DFT results

[r2SCAN+rVV10] Sn5TeSe4 (I4): density-of-states mass of conduction electrons = 1.8 m0, effective density of states for electrons at T = 300 K = 5.9e+19 cm^-3, energy separation between the two lowest conduction bands = 0.37 eV, m_h = 0.31 m0, hole density-of-states effective mass = 1.6 m0, effective density of states at the valence band edge at 300 K = 5.1e+19 cm^-3
[r2SCAN] PtSi3As2 (P1): density-of-states mass of conduction electrons = 0.36 m0, effective density of states for electrons at T = 300 K = 5.4e+18 cm^-3, energy separation between the two lowest conduction bands = 0.77 eV, m_h = 0.32 m0, hole density-of-states effective mass = 0.70 m0, effective density of states at the valence band edge at 300 K = 1.5e+19 cm^-3
[r2SCAN+rVV10] C10H14O5 (P-1): density-of-states mass of conduction electrons = 14 m0, effective density of states for electrons at T = 300 K = 1.4e+21 cm^-3, energy separation between the two lowest conduction bands = 0.05 eV, m_h = 12 m0, hole density-of-states effective mass = 8.9 m0, effective density of states at the valence band edge at 300 K = 6.7e+20 cm^-3
[r2SCAN+rVV10] C16H13BrO4 (P-1): density-of-states mass of conduction electrons = 7.8 m0, effective density of states for electrons at T = 300 K = 5.4e+20 cm^-3, energy separation between the two lowest conduction bands = 0.16 eV, m_h = 10 m0, hole density-of-states effective mass = 7.5 m0, effective density of states at the valence band edge at 300 K = 5.1e+20 cm^-3
[r2SCAN] Cs2CdZn2O4 (C2/m): density-of-states mass of conduction electrons = 0.36 m0, effective density of states for electrons at T = 300 K = 5.3e+18 cm^-3, energy separation between the two lowest conduction bands = 2.15 eV, m_h = 2.5 m0, hole density-of-states effective mass = 4.8 m0, effective density of states at the valence band edge at 300 K = 2.6e+20 cm^-3
[r2SCAN+rVV10] elpasolite Cs2NaErBr6: density-of-states mass of conduction electrons = 3.5 m0, effective density of states for electrons at T = 300 K = 1.7e+20 cm^-3, energy separation between the two lowest conduction bands = 0.00 eV, m_h = 1.8 m0, hole density-of-states effective mass = 6.9 m0, effective density of states at the valence band edge at 300 K = 4.5e+20 cm^-3
[r2SCAN] La2Tc2O7 (Fd-3m): density-of-states mass of conduction electrons = 3.1 m0, effective density of states for electrons at T = 300 K = 1.4e+20 cm^-3, CB1–CB2 separation within the CBM spin channel = 0.00 eV, m_h = 4.0 m0, hole density-of-states effective mass = 3.6 m0, effective density of states at the valence band edge at 300 K = 1.7e+20 cm^-3
[r2SCAN+rVV10] Ga2BiP (I-42d): density-of-states mass of conduction electrons = 0.023 m0, effective density of states for electrons at T = 300 K = 9e+16 cm^-3, energy separation between the two lowest conduction bands = 0.74 eV, m_h = 0.24 m0, hole density-of-states effective mass = 0.34 m0, effective density of states at the valence band edge at 300 K = 5e+18 cm^-3
[r2SCAN] CsGeB3O7 (Pna21): density-of-states mass of conduction electrons = 0.58 m0, effective density of states for electrons at T = 300 K = 1.1e+19 cm^-3, energy separation between the two lowest conduction bands = 0.82 eV, m_h = 9.0 m0, hole density-of-states effective mass = 6.3 m0, effective density of states at the valence band edge at 300 K = 4e+20 cm^-3
[r2SCAN+rVV10] Ba6As2PCl3 (C2/m): density-of-states mass of conduction electrons = 1.1 m0, effective density of states for electrons at T = 300 K = 3e+19 cm^-3, energy separation between the two lowest conduction bands = 0.45 eV, m_h = 4.7 m0, hole density-of-states effective mass = 7.8 m0, effective density of states at the valence band edge at 300 K = 5.5e+20 cm^-3
[r2SCAN] AlAm3O6 (Cmc21): density-of-states mass of conduction electrons = 15 m0, effective density of states for electrons at T = 300 K = 1.4e+21 cm^-3, CB1–CB2 separation within the CBM spin channel = 0.00 eV, energy of the opposite-spin conduction band minimum above the CBM = 1.74 eV, m_h = 3.5 m0, hole density-of-states effective mass = 2.1 m0
[r2SCAN+rVV10] GdFe(CN)6·4H2O (Cmcm): density-of-states mass of conduction electrons = 2.1 m0, effective density of states for electrons at T = 300 K = 7.8e+19 cm^-3, CB1–CB2 separation within the CBM spin channel = 0.00 eV, energy of the opposite-spin conduction band minimum above the CBM = 3.36 eV, m_h = 5.9 m0, hole density-of-states effective mass = 3.4 m0
[r2SCAN] RbSr(BH4)3 (Pna21): density-of-states mass of conduction electrons = 0.92 m0, effective density of states for electrons at T = 300 K = 2.2e+19 cm^-3, energy separation between the two lowest conduction bands = 0.08 eV, m_h = 5.2 m0, hole density-of-states effective mass = 11 m0, effective density of states at the valence band edge at 300 K = 8.7e+20 cm^-3
[r2SCAN+U] K5FeO4 (Pbca): density-of-states mass of conduction electrons = 0.53 m0, effective density of states for electrons at T = 300 K = 9.8e+18 cm^-3, CB1–CB2 separation within the CBM spin channel = 0.15 eV, m_h = 41 m0, hole density-of-states effective mass = 20 m0, effective density of states at the valence band edge at 300 K = 2.3e+21 cm^-3
[r2SCAN] NaBa4Bi3O12 (Im-3m): density-of-states mass of conduction electrons = 0.33 m0, effective density of states for electrons at T = 300 K = 4.7e+18 cm^-3, energy separation between the two lowest conduction bands = 3.45 eV, m_h = 2.5 m0, hole density-of-states effective mass = 7.0 m0, effective density of states at the valence band edge at 300 K = 4.6e+20 cm^-3
[r2SCAN+rVV10] C14H14O2S2 (C2/c): density-of-states mass of conduction electrons = 14 m0, effective density of states for electrons at T = 300 K = 1.3e+21 cm^-3, energy separation between the two lowest conduction bands = 0.00 eV, m_h = 4.0 m0, hole density-of-states effective mass = 4.4 m0, effective density of states at the valence band edge at 300 K = 2.3e+20 cm^-3